Calculated properties

1. hexagonal Mg(0001)/hexagonal Sc<sub>2</sub>O<sub>2</sub>S(0001) stack: r2SCAN+rVV10 (remark: this method failed a lab check: work of separation) ideal work of separation 0.423 J/m^2
2. NdPdAs [P6<sub>3</sub>/mmc, No. 194], n-type carriers: r2SCAN+SOC (remark: The undoped crystal's own electrons and holes change the coefficient by 10 μV/K or more up to 10²¹ per cm³ at 300 K, up to 10²¹ at 600 K and up to 10²¹ at 900 K, and the second set's often at heavier doping and lower temperature too. Those values hang on the overlap, and on giving electrons and holes the same relaxation time. r2SCAN can close a real gap. In the DFT code and without spin-orbit coupling, HSE06 gives these bands no gap) (PF/τ)_max (300 K) 3.0 ×10¹⁰ W/(m K² s), (PF/τ)_max (600 K) 10 ×10¹⁰ W/(m K² s), (PF/τ)_max (900 K) 15 ×10¹⁰ W/(m K² s)
3. NbS<sub>3</sub>-I: r2SCAN+rVV10 shifted to the HSE06 gap index of refraction along c at a wavelength of 589 nm 2.99, refractive index at 589 nm normal to the bc plane 3.14, refractive index n along [010] at λ = 589 nm 4.07
4. Ba<sub>3</sub>RhAu [P2<sub>1</sub>/m, No. 11]: r2SCAN meta-GGA electronic DOS at the Fermi energy 0.45 per eV per atom
5. HfNi4 [P4/mmm]: r2SCAN meta-GGA saturation magnetisation μ_0M_s 0.15 T, DOS spin polarization at E<sub>F</sub> -80 %
6. double perovskite Sr<sub>2</sub>DyNbO<sub>6</sub>, substitutional F on the O site (F<sub>O</sub>), site 4e at 0.18 0.02 0.27: r2SCAN with HSE06 band edges (remark: further charges may be stable) number of singly occupied orbitals in the +1 charge state 0.00, number of singly occupied orbitals in the 0 charge state 1
7. Ag<sub>2</sub>CdSiSe<sub>4</sub> [I-42m, No. 121], substitutional In on the Cd site (In<sub>Cd</sub>): r2SCAN+rVV10 with HSE06 band edges (remark: further charges may be stable) trap level E<sub>t</sub> − E<sub>v</sub> (+1/-1) 1.30 eV, trap depth E<sub>c</sub> − E<sub>t</sub> (+1/-1) 0.10 eV
8. ScHfPd<sub>3</sub> [C2/m, No. 12]: r2SCAN meta-GGA color coordinate L* 70, color coordinate a* 5, b* coordinate in CIELAB colour space 1, C* value in CIELAB color space 5
9. CaZrB4 [P6/mmm]: rev-vdW-DF2 density of states N(E) averaged over approximately E<sub>F</sub> ± 0.2 eV 0.274 states/eV per atom
10. monoclinic Pb<sub>3</sub>(PO<sub>4</sub>)<sub>2</sub>: r2SCANh magnetic moment 0.00 μB per atom
11. Bi<sub>2</sub>CdNpO<sub>8</sub> [Cmmm, No. 65]: r2SCAN meta-GGA atomic volume 14.8 Å³ per atom
12. Pd9Pt2Bi [P4/mmm]: r2SCAN meta-GGA heat of formation -0.09 eV per atom
13. a-Hf<sub>27.9</sub>Al<sub>6.5</sub>O<sub>65.6</sub>: r2SCAN+rVV10 (remark: a learned potential made the glass) mass density 8.68 g/cm³
14. BaZrTeO6 [P-31c]: r2SCAN meta-GGA CBM effective mass 0.82 m0
15. Fr<sub>3</sub>PaSe<sub>4</sub> [Cmmm, No. 65]: r2SCAN+rVV10 heat of formation -1.48 eV per atom
16. GaOF [P4<sub>1</sub>2<sub>1</sub>2, No. 92]: r2SCAN meta-GGA d<sub>NN</sub>(Ga–O) 1.85 Å, d<sub>NN</sub>(Ga–F) 1.97 Å